Calculated properties

yttrium magnesium palladium germanide (Y2MgPd3Ge4) in No. 115 | r2SCAN | reflectance (450 nm): 46 % | reflectance (550 nm): 49 % | reflectance (633 nm): 51 % | reflectance (650 nm): 52 %
magnesium indium gallium oxide (MgInGaO4) in No. 160 | r2SCAN | shear modulus: 67 GPa | Young's modulus: 177 GPa